With r2SCAN, we obtain for tetragonal CrFeCuTe4 (P4122, tetragonal) a formation energy relative to the convex hull of 49 meV/atom, a crystal binding energy relative to isolated atoms of 3.23 eV/atom, an electronic density of states at the Fermi level N(E_F) of 0.43 per eV per atom, a γ_band of 7.07 mJ/(mol K²), a density of 6.58 g/cc and a formation energy with SOC of -0.213 eV/atom. With r2SCAN, we obtain for orthorhombic Cu11Ca3 (Immm, orthorhombic) a formation energy relative to the convex hull of 61 meV/atom, a crystal binding energy relative to isolated atoms of 3.56 eV/atom, an electronic density of states at the Fermi level N(E_F) of 0.36 per eV per atom, a γ_band of 11.8 mJ/(mol K²) and a density of 5.91 g/cc. Calculations on orthorhombic GaInCa3 (Cmcm, orthorhombic) with r2SCAN yield a formation energy relative to the convex hull of 74 meV/atom, a crystal binding energy relative to isolated atoms of 2.72 eV/atom, an electronic density of states at the Fermi level N(E_F) of 0.41 per eV per atom, a γ_band of 4.80 mJ/(mol K²) and a density of 3.41 g/cc. With r2SCAN, we obtain for tetragonal CoFe2Ge (P4/mmm, tetragonal) a formation energy relative to the convex hull of 91 meV/atom, a crystal binding energy relative to isolated atoms of 4.53 eV/atom, an electronic density of states at the Fermi level N(E_F) of 0.62 per eV per atom, a γ_band of 5.84 mJ/(mol K²) and a density of 8.27 g/cc. With r2SCAN, we obtain for orthorhombic Ga2AgSc (Pnma, orthorhombic) a formation energy relative to the convex hull of 5 meV/atom, a crystal binding energy relative to isolated atoms of 3.61 eV/atom, an electronic density of states at the Fermi level N(E_F) of 0.13 per eV per atom, a γ_band of 1.20 mJ/(mol K²) and a density of 6.94 g/cc. With r2SCAN, we obtain for orthorhombic RhNdGe2 (Cmcm, orthorhombic) a formation energy relative to the convex hull of 0.0 meV/atom, an electronic density of states at the Fermi level N(E_F) of 0.45 per eV per atom, a γ_band of 4.24 mJ/(mol K²) and a density of 8.15 g/cc. Calculations on orthorhombic Cu2Pt3Fe3 (Immm, orthorhombic) with r2SCAN yield a formation energy relative to the convex hull of 51 meV/atom, a crystal binding energy relative to isolated atoms of 5.06 eV/atom, an electronic density of states at the Fermi level N(E_F) of 0.43 per eV per atom, a γ_band of 8.16 mJ/(mol K²), a density of 13.68 g/cc and a formation energy with SOC of -0.198 eV/atom. Calculations on orthorhombic Zn5CuSr6 (Cmmm, orthorhombic) with r2SCAN yield a formation energy relative to the convex hull of 68 meV/atom, a crystal binding energy relative to isolated atoms of 1.95 eV/atom, an electronic density of states at the Fermi level N(E_F) of 0.65 per eV per atom, a γ_band of 18.4 mJ/(mol K²) and a density of 4.40 g/cc. With r2SCAN, we obtain for cubic PdCa3Sr (Pm-3m, cubic) a formation energy relative to the convex hull of 30 meV/atom, a crystal binding energy relative to isolated atoms of 2.74 eV/atom, an electronic density of states at the Fermi level N(E_F) of 0.49 per eV per atom, a γ_band of 5.75 mJ/(mol K²) and a density of 2.74 g/cc. With r2SCAN, we obtain for monoclinic Sn2Ru2CeLa (Cm, monoclinic) a formation energy relative to the convex hull of 0.0 meV/atom, a crystal binding energy relative to isolated atoms of 5.17 eV/atom, an electronic density of states at the Fermi level N(E_F) of 0.47 per eV per atom, a γ_band of 6.66 mJ/(mol K²), a density of 8.43 g/cc and a formation energy with SOC of -0.669 eV/atom. Calculations on hexagonal Mn3VZr2 (P63/mmc, hexagonal) with r2SCAN yield a formation energy relative to the convex hull of 5 meV/atom, a crystal binding energy relative to isolated atoms of 4.45 eV/atom, an electronic density of states at the Fermi level N(E_F) of 0.70 per eV per atom, a γ_band of 9.96 mJ/(mol K²) and a density of 6.65 g/cc. With r2SCAN, we obtain for hexagonal Ga5CoZr3 (P-62m, hexagonal) a formation energy relative to the convex hull of 0.0 meV/atom, a crystal binding energy relative to isolated atoms of 4.62 eV/atom, an electronic density of states at the Fermi level N(E_F) of 0.36 per eV per atom, a γ_band of 7.74 mJ/(mol K²) and a density of 7.56 g/cc.